[hybrid DFT (HSE06)] O₆OsSr₂Y (P2₁/c, #14): calculated minimum direct band gap = 2.41 eV